We ran DFT (r2SCAN) on the titanium gallium nitride Ti2GaN (P6_3/mmc) and found that its second-highest principal plasma energy divided by the highest is 1, its solar absorptance of a flat surface is 45 %, its T_vis (daylight, 10 nm thick film) is 19 %, its −Re(ε)/Im(ε) at a wavelength of 633 nm is 0.00, its spectral reflectance at 633 nm is 51 % and its polarization-dependent reflectance difference (633 nm) is 6 points.
We ran r2SCAN+rVV10 on B1 YTe and found that its second-highest principal plasma energy divided by the highest is 1, its solar absorptance of a flat surface is 41 %, its T_vis (daylight, 200 nm thick film) is 1 %, its −Re(ε)/Im(ε) at a wavelength of 555 nm is 0.25, its spectral reflectance at 555 nm is 29 % and its polarization-dependent reflectance difference (555 nm) is 0 points.
We ran r2SCAN+D4 on laitakarite (Bi4Se3) (R-3m) (remark: only rough, in a semimetal) and found that its second-highest principal plasma energy divided by the highest is 1.
When Pd5CuBi2 (Pmma) is calculated with DFT (r2SCAN), the second-highest principal plasma energy divided by the highest is 0.86, the solar absorptance of a flat surface is 38 %, the T_vis (daylight, 200 nm thick film) is 0.00 %, the −Re(ε)/Im(ε) at a wavelength of 555 nm is 0.22, the spectral reflectance at 555 nm is 57 % and the polarization-dependent reflectance difference (555 nm) is 5 points.